{"compound": "SrTiV2O8", "space_group": "P-3m1, no. 164", "system": "+1.2% (11-20) biaxial strain", "method": "PBEsol", "remark": "doubtful", "hole effective mass (harmonic mean over directions) [m_0]": 2.072}
{"compound": "Ca3Ni4Al2", "space_group": "C2/m", "method": "r2SCAN", "C46 [GPa]": 5.5}
{"compound": "Ta3Pd2", "space_group": "I4/mmm", "system": "neutral Ta vacancy (next to 2 Pd and 12 Ta), 25-atom cell", "method": "HSE06", "D(E) averaged from about 0.4 eV below to about 0.4 eV above E_F [states/eV per atom]": 0.566}
{"compound": "CClF3", "space_group": "Cmc21", "method": "r2SCAN+rVV10", "bulk modulus K [GPa]": 9}
{"compound": "RuPt5", "space_group": "Cmmm", "method": "LDA", "D(E) averaged from about 0.2 eV below to about 0.2 eV above E_F [states/eV per atom]": 1.566}
{"compound": "Ga2AlTe3", "space_group": "C2/m, no. 12", "system": "300 K", "method": "r2SCAN+rVV10", "median heat-carrier speed in the least thermally conductive direction [km/s]": 0.66, "κ-weighted median phonon lifetime for transport along the least conductive direction [ps]": 52}
{"compound": "Pt2Cu9Au", "space_group": "P4/mmm, no. 123", "method": "r2SCAN", "shortest Cu–Cu bond length [Å]": 2.60, "nearest-neighbour Pt–Cu distance [Å]": 2.60, "nearest-neighbour Cu–Au distance [Å]": 2.62}
{"compound": "HfGeSe3", "space_group": "Pnma, no. 62", "method": "r2SCAN+rVV10", "average volume of hafnium atoms by Bader partitioning [Å^3]": 13.0, "average volume of germanium atoms by Bader partitioning [Å^3]": 23.0, "average volume of selenium atoms by Bader partitioning [Å^3]": 31.3}